DFT results

yttrium indium phosphide (Y<sub>2</sub>InP) (R-3m, rhombohedral) by DFT-PBEsol -> incompressibility 65 GPa
zirconium gold phosphide (ZrAu<sub>5</sub>P) (P4/mmm, tetragonal) by PET-MAD-S 1.6 (machine-learned potential) -> incompressibility 116 GPa